[DFT-r2SCAN] ordered Ta₀.₅Nb₀.₅P (No. 7): unit cell volume = 126.7 Å³, number of atoms in the cell = 8
[DFT-HSE06] K₂Zn₃SiAs₄ (No. 21): unit cell volume (Z = 2) = 477.0 Å³
[DFT-r2SCAN] B2 cobalt monoaluminide: cell volume = 22.50 Å³, number of atoms in the cell = 2
[DFT-r2SCAN] CsTlHfF6 (P-3m1): unit cell volume (Z = 2) = 330.8 Å³
[r²SCAN+rVV10] La₄SiTeS₂ (No. 10): conventional cell volume = 229.4 Å³, number of formula units Z = 1
[r²SCAN+rVV10] Cs₂CaPuBr₆ (No. 225): conventional cell volume = 1531 Å³, number of formula units Z = 4
[DFT (LDA)] Pt₂NiAl₃ (No. 115): cell volume (Z = 1) = 95.71 Å³
[MACE-MPA-0 (machine-learned potential)] MgZnHfO₄ (No. 74): cell volume V (Z = 4) = 334.5 Å³
[DFT-HSE06] Sr2CuP2O8 (C2/m) (remark: not the ground state): unit cell volume = 373.0 Å³, number of formula units Z = 2, volume per atom = 14.35 Å³
[DFT-PBE] layered LiRhO2 (R-3m): conventional cell volume (hexagonal axes) = 116.3 Å³, number of atoms in the cell = 12
[DFT-r2SCAN] Co₂ZrAl (No. 225): unit cell volume = 224.8 Å³, number of atoms in the cell = 16
[DFT-PBEsol] Ag₂TiF₆ (silver hexafluorotitanate) (No. 162): unit cell volume (Z = 1) = 128.5 Å³